Simulation summary

r2SCAN meta-GGA gives Li2BaGeO4 (space group P63cm) a mass density of 4.47 g/cm^3, a decomposition energy ΔEd (compound minus competing phases) of 12 meV per atom and a cohesive energy per atom of 4.94 eV per atom.

vdW-DF-cx predicts that monoclinic Bi₅Br₇ (space group Cm, monoclinic) has a calculated band gap Eg of 0.52 eV.

r2SCAN meta-GGA predicts that β-FeSe (space group P4/nmm, tetragonal) (treated as non-magnetic) has a mass density of 5.87 g/cm^3, a cohesive energy per atom of 3.63 eV per atom and a DOS at the Fermi level of 0.639 per eV per atom. Experiment gives FeSe (P4/nmm) a density of 6.7 g/cm³ (300 K) and a cohesive energy of 707 kJ/mol (heats of formation).

r2SCAN+rVV10 gives CoICl (space group Pna21) a largest local moment of 2.39 μB, a saturation magnetisation μ_0M_s of 0.00 T and a ferromagnetic stabilization energy relative to the lowest competing magnetic order of -41 meV per magnetic atom.

r2SCAN+rVV10 predicts that monoclinic BaMg₅P₄ (space group P2/c, monoclinic) has a calculated band gap Eg of 1.80 eV.

HSE06 hybrid DFT predicts that trigonal Nb₃SeBr₇ (space group P3m1, trigonal) has a calculated minimum vertical gap between the valence and conduction bands of 1.55 eV.

HSE (33% exact exchange) defect energies in mass action predicts that SnS, doped with 10^19.7 cm⁻³ Na, grown at 500 °C with anion share 1 has a log₁₀ of the hole density in cm⁻³ of 19.71, a log₁₀ of the concentration of compensating charges in cm⁻³ of 15.63 and a supersaturation of the dopant of -0.0248 eV.

r2SCAN meta-GGA gives Rb3PdH3 (space group P4/mmm) a cell volume per atom of 24.9 A^3/atom.